r2SCAN+rVV10 gives Na3P3O9·6H2O [P-1, no. 2] a mean Na Bader volume of 8.2 Å³, a mean H Bader volume of 2.0 Å³, a mean P Bader volume of 3.0 Å³ and a mean O Bader volume of 17.9 Å³.
r2SCAN predicts that RuPdAl2 [Fm-3m] has a mean Ru Bader volume of 22.8 Å³, a mean Pd Bader volume of 20.5 Å³ and a mean Al Bader volume of 5.4 Å³.
r2SCAN+rVV10 gives PuCBr [C2/m, no. 12] a mean Pu Bader volume of 19.3 Å³, a mean C Bader volume of 12.3 Å³ and a mean Br Bader volume of 33.5 Å³.
r2SCAN+rVV10 gives Cs3Ge2Cl9 [P3m1, no. 156] a mean Cs Bader volume of 36.2 Å³, a mean Ge Bader volume of 13.1 Å³ and a mean Cl Bader volume of 30.5 Å³.
r2SCAN+rVV10 gives Cs8AuBr3 [R-3m, no. 166] a mean Cs Bader volume of 66.9 Å³, a mean Au Bader volume of 57.1 Å³ and a mean Br Bader volume of 51.3 Å³.
r2SCAN gives Ca11Mn2N10 [Cm, no. 8] a mean Ca Bader volume of 14.1 Å³, a mean Mn Bader volume of 17.2 Å³ and a mean N Bader volume of 21.5 Å³.
r2SCAN+rVV10 gives KDySiSe4 [P2_1, no. 4] a mean K Bader volume of 22.0 Å³, a mean Dy Bader volume of 16.7 Å³, a mean Si Bader volume of 7.7 Å³ and a mean Se Bader volume of 36.1 Å³.
r2SCAN gives Ca6Cu2Zn [Immm, no. 71] a mean Ca Bader volume of 19.5 Å³, a mean Cu Bader volume of 38.7 Å³ and a mean Zn Bader volume of 55.7 Å³.